## Ni<sub>4</sub>Co<sub>2</sub>Sc (I4/mmm, tetragonal)
r2SCAN results
spectral position of the reflectivity minimum: 510 nm
R at the reflectance dip: 59 %

## SnCoLa<sub>4</sub>Sb (Cmcm, orthorhombic)
r2SCAN results
spectral position of the reflectivity minimum: 440 nm
R at the reflectance dip: 40 %